At the DFT (PBEsol) level, trigonal Sb₅GaN₄As₂ in P31m shows a unit cell volume (12 atoms) of 238.2 Å³ and a volume per atom of 19.85 Å³. At the PET-MAD-S 1.6 (machine-learned potential) level, cubic In₃S₄ in Fd3̄m shows a unit cell volume (Z = 8) of 1350 Å³ and a volume per atom of 24.11 Å³. According to DFT (PBE), monoclinic Mg₄SnSiO₈ in P2/m has a unit cell volume (14 atoms) of 144.6 Å³. According to DFT (PBE), cubic cadmium telluride has a unit cell volume of 288.8 Å³ and a number of formula units Z of 4.